1. CrMnInC [P3̄m1]: r2SCAN unit cell volume 106.9 Å³, number of atoms in the cell 8